DFT results

* Fe5Ga2Si [I4/mmm]: r2SCAN meta-GGA B0 155 GPa
* SrAuBi intermetallic [P63/mmc]: PET-OMat-S (machine-learned potential) GH 20.64 GPa, VRH Young's modulus 53.32 GPa, C11 98.55 GPa, C12 51.93 GPa, C13 19.04 GPa, C33 48.15 GPa